Ca3Ga5 in Cmcm
functional: r2SCAN meta-GGA
vibrational entropy (50 K): 26.4 J/(mol K)
vibrational entropy (100 K): 97.6 J/(mol K)
vibrational entropy (200 K): 210.4 J/(mol K)
vibrational entropy (298 K): 285.6 J/(mol K)
vibrational entropy (600 K): 421.6 J/(mol K)
vibrational entropy (1000 K): 522.4 J/(mol K)

amorphous Ta74Si26
functional: r2SCAN meta-GGA
remark: a learned potential made the glass
vibrational entropy at 300 K: 4.07 k_B per atom
zero-point energy: 33.8 meV/atom